First-principles data

Compound  Symmetry  Theory  Remark  Result
ScTe  P63/mmc  r2SCAN+rVV10  -  magnetic moment 0.00 μB per formula unit
Ge2 O48 Si21 Tc1  P1, No. 1  r2SCAN  the magnetic order is undecided  magnetic moment per formula unit 1.00 μB
AlTi₄N₃ MAX phase  -  PBEsol  -  net magnetic moment 0.00 μB/formula unit
Ca2 Co1 O3  Immm, No. 71  r2SCAN  -  net magnetic moment 1.00 μB per formula unit
B2 Ba1 Ir2  I4/mmm, No. 139  r2SCAN+rVV10  -  total magnetic moment 0.00 μB per formula unit
S4 Si1 Zn2  I4̄, No. 82  r2SCAN  -  magnetic moment per formula unit 0.00 μB
As8 O32 Pb1 Sr3 Zr4  C2, No. 5  PBEsol  -  magnetic moment 0.00 μB per formula unit
Fe3Ni2Si3  P63/mcm  r2SCAN  -  net magnetic moment 0.00 μB/formula unit